Computed values

compound & space group & method & unit cell volume (16 atoms) [Å³] \\
\hline
ordered In₀.₅Ga₀.₅N & Pna2₁ & r2SCAN meta-GGA & 213.0 \\